Calculated properties

formula & space group & theory & result \\
\hline
monoclinic Cu3O5B & P21/c & r²SCAN & cell volume V 361.1 Å³; number of atoms in the cell 36 \\
Ta5Pd & Cmmm & r²SCAN & volume of the conventional unit cell 209.5 Å³; number of formula units Z 2 \\
cubic Na3TaS4 (sodium tetrathiotantalate) & P-43m & GGA-PBEsol & volume of the unit cell 325.2 Å³; number of atoms in the cell 8 \\
MoAu3P2 & P4/mmm & r2SCAN+rVV10 & unit-cell volume 94.38 Å³; number of formula units Z 1 \\
trigonal ZnCd2MgO4 & P3m1 & SevenNet-l3i5 (machine-learned potential) & unit-cell volume (8 atoms) 117.2 Å³; volume per atom 14.65 Å³ \\
tetragonal Ir6NiFe2 & P42/mnm & r²SCAN & volume of the conventional unit cell 241.7 Å³; number of atoms in the cell 18 \\
triclinic SnCsSe3 & P-1 & r²SCAN & unit cell volume 363.8 Å³; number of atoms in the cell 10 \\
hexagonal MoVSe4 & P-6m2 & rev-vdW-DF2 & unit cell volume (Z = 1) 121.6 Å³ \\
hexagonal Ga3CuNi2Zr3 & P-62m & r²SCAN & unit cell volume 141.9 Å³; number of atoms in the cell 9 \\
cubic Cd3ZnTe4 & Pm-3m & rMS-RPBEl & unit cell volume 217.2 Å³; number of formula units Z 1 \\
monoclinic Pd4GeSi3 & Pm & GGA-PBE & unit cell volume 124.9 Å³; number of formula units Z 1 \\
orthorhombic ZrCuKS3 & Cmcm & HSE06 & cell volume 522.7 Å³; number of formula units Z 4 \\